RhMnNi2Se8 [C2/m], at 2 GPa by PBEsol+DMFT (remark: not the ground state) -> largest long-lived d-shell local moment in the paramagnetic state 3.135 Bohr magnetons, max. instantaneous d moment 3.382 Bohr magnetons
BeP2 [P41212], (111) surface, ending in BeP2 over 3 P, from the bulk band edges by r2SCAN meta-GGA -> surface ionization potential (IP) 5.85 eV
Ca₄AgInN₂ (calcium silver indium nitride) [Amm2, no. 38] by r2SCAN meta-GGA -> Ca–N nearest-neighbor distance 2.37 angstrom, Ag–In nearest-neighbor distance 2.79 angstrom
KMn₂O₄ (potassium manganese oxide) [P1̄, no. 2] by r²SCAN+U shifted to the HSE06 gap -> theoretical absorption onset relative to the band gap 0.58 eV, lowest photon energy with direct absorption coefficient α_dir ≥ 10 μm⁻¹ 3.97 eV, coefficient of direct absorption for 589 nm light 0.00 per μm, photovoltaic efficiency limit of a 0.5 μm film from direct optical transitions 7.3 %